[r²SCAN + SOC] ZrTe₂Br₂ (C2/m, No. 12): electronic band gap at the r2SCAN+SOC level = 0.34 eV
[r²SCAN + SOC] calcium cadmium arsenide (Ca₂Cd₂As₃) (C2/m, No. 12): electronic band gap at the r2SCAN+SOC level = 0.63 eV
[r²SCAN + SOC] rubidium titanium selenide (RbTiSe₃) (P-1, No. 2): electronic band gap at the r2SCAN+SOC level = 0.82 eV
[r²SCAN + SOC] indium fluoride (InF) (Aem2, No. 39): electronic band gap at the r2SCAN+SOC level = 1.36 eV
[r²SCAN + SOC] cesium thallium protactinium fluoride (Cs₂TlPaF₈) (I-4m2, No. 119): electronic band gap at the r2SCAN+SOC level = 4.02 eV
[r²SCAN + SOC] Rh₂Na₂GeSe₆ (C2/m, No. 12): electronic band gap at the r2SCAN+SOC level = 1.36 eV
[r²SCAN + SOC] thallium lead yttrium chloride (TlPb₂YCl₈) (P2/m, No. 10): electronic band gap at the r2SCAN+SOC level = 2.94 eV
[r²SCAN + SOC] C₉H₄OF₄ (P1, No. 1): electronic band gap at the r2SCAN+SOC level = 3.63 eV
[r²SCAN + SOC] barium zinc zirconium sulfide (Ba₆Zn₆ZrS₁₄) (I4/mcm, No. 140): electronic band gap at the r2SCAN+SOC level = 2.02 eV
[r²SCAN + SOC] PbBaGeS₄ (P2₁/m, No. 11): electronic band gap at the r2SCAN+SOC level = 2.49 eV
[r²SCAN + SOC] α-KHF₂: electronic band gap at the r2SCAN+SOC level = 7.99 eV
[r²SCAN + SOC] C₂₆H₃₀N₈O₆S₂ (P-1, No. 2): electronic band gap at the r2SCAN+SOC level = 2.05 eV
[r²SCAN + SOC] C₄H₁₀N₂ (P2₁/c, No. 14): electronic band gap at the r2SCAN+SOC level = 5.15 eV
[r²SCAN + SOC] cesium sodium silver selenide (CsNaAg₂Se₂) (P-3m1, No. 164): electronic band gap at the r2SCAN+SOC level = 0.66 eV
[r²SCAN + SOC] Na2Pb(CO3)2 (R-3): electronic band gap at the r2SCAN+SOC level = 3.49 eV
[r²SCAN + SOC] Tl2Sr(SeO3)2 (C2/m): electronic band gap at the r2SCAN+SOC level = 2.58 eV